Simulation summary

compound, space group, case, functional, formation energy with Fermi level at valence band top (charge -2) [eV]
BaSi6N8, Imm2, "Ba vacancy, in the growth that favours it most", r2SCAN with HSE06 band edges, 8.45